| compound | symmetry | functional | result |
|---|---|---|---|
| ZrRhCuGa | F-43m | r2SCAN | reflectance trough wavelength 620 nm; R_min at the reflectivity dip 36 % |
| Mn2GaB6 | #166 | HSE06 | lowest optical-branch frequency at the BZ center (negative for an imaginary mode) 135.5 1/cm |
| Pn-3m SiC2N4(110) on P31c Si3N4(10-10) | - | r²SCAN+rVV10 | work per unit area to separate the interface into two free surfaces 0.892 J/m²; minimum interfacial distance 1.72 Å; dipole-induced potential shift at the interface -0.477 eV |
| LaSc4 | I4/m | r2SCAN | unscreened plasma frequency 2.51 eV; rms Fermi velocity ⟨v_F²⟩^(1/2) 2.09 ×10⁵ m/s; resistivity–mean free path product (ρλ) 17.3 ×10⁻¹⁶ Ω m²; lowest Drude plasma frequency 2.35 eV; highest plasma frequency ωp in any direction 2.80 eV; best-axis ρλ 13.8 ×10⁻¹⁶ Ω m² |